First-principles data

Formula  Space group  Method  Result
TiSi2O6  Pbca  r²SCAN  m*h,b 3.2 m₀; c-axis hole mass mh,c 4.8 m₀; mh* (∥ a) 9.7 m₀
tetragonal Ba8Sb5I  I-4  r2SCAN+rVV10  basal-plane hole effective mass 0.69 m₀; c-axis hole mass mh,c 0.75 m₀